First-principles data

Y₂SiO₅(101̄) (C2/c) with a SrGd₂O₄(100) (Pnma) overlayer was studied in r2SCAN+rVV10, where its W_sep equals 1.21 J m-2, its minimum distance across the interface d_min equals 2.21 angstrom and its interface dipole potential equals -0.60 eV.